First-principles data

LiAg2 (P-3m1)
functional: PBEsol
volume of the unit cell: 48.04 Å³
number of atoms in the cell: 3
volume per atom: 16.01 Å³

CoMn(CO3)2 (#14)
functional: r2SCAN
volume of the unit cell (Z = 2): 194.8 Å³
volume per atom: 9.740 Å³

Mg2Hg2TeSe3 (#160)
functional: PBEsol
unit cell volume (hexagonal axes, 24 atoms): 697.9 Å³

Cu2ZnSiS2Te2 (#5)
functional: r2SCAN
unit cell volume: 350.1 Å³
number of atoms in the cell: 16

Au3NiSn4 (#51)
functional: PBEsol
volume of the conventional unit cell (16 atoms): 334.8 Å³

RbMgAgTe2 (I-4m2)
functional: r2SCAN
volume of the conventional unit cell: 322.7 Å³
number of formula units Z: 2

SrGa2S4 (strontium thiogallate) (#97)
functional: LDA
unit cell volume: 307.9 Å³
number of formula units Z: 2

Li2Mg3F8 (#12)
functional: r2SCAN
unit-cell volume (26 atoms): 267.0 Å³
volume per atom: 10.27 Å³

La2HfSn2 (Immm)
functional: HSE06
volume of the unit cell (10 atoms): 301.1 Å³
volume per atom: 30.11 Å³

Sc3Ni3Zn8 (#71)
functional: r2SCAN
unit cell volume: 422.8 Å³
number of formula units Z: 2

Ca3La3(BO3)5 (#186)
functional: r2SCAN
cell volume (52 atoms): 612.6 Å³

Sr(HSO4)2·H2O (#5)
functional: r2SCAN+rVV10
cell volume V (Z = 2): 373.4 Å³